First-principles data

[r2SCAN+rVV10] SrLaAuSe2S (Cmcm): highest phonon frequency = 253 cm-1, highest longitudinal phonon frequency at gamma = 249 cm-1, mean phonon frequency = 123 cm-1, Debye temperature of the mean phonon frequency = 235 K, widest phonon gap = 0 cm-1, zero point energy = 22.8 meV/atom